Simulation summary

DFT-r2SCAN run on HfFe₅B₂ (Immm) finished: N(EF) including spin-orbit coupling = 0.32 per eV per atom, cohesive energy with SOC = 5.47 eV per atom
r2SCAN+rVV10 run on FrAcMnSe₃ (Cmcm) finished: distance between the nearest manganese and selenium atoms = 2.50 Å, distance between the nearest actinium and selenium atoms = 3.09 Å, distance between the nearest francium and selenium atoms = 3.75 Å
DFT-r2SCAN run on Y₃Mg₂Pt₃In (Amm2) finished: average Bader charge of Y = 1.70 e, average Bader charge of Mg = 1.47 e, average Bader charge of Pt = -2.64 e, average Bader charge of In = -0.13 e
DFT (LDA) run on Hf4PbSe8Te2 (P3m1) finished: D(E) averaged from about 0.4 eV below to about 0.4 eV above EF = 0.199 states/eV per atom